Computed values

According to r2SCAN, SrMgNiH4 (P213) has a ΔHf of -0.5 eV/atom.
According to r2SCAN, the Mg-Ag compound Mg₁₃Ag₂ (P1̄) has a ΔHf of 0.0 eV/atom.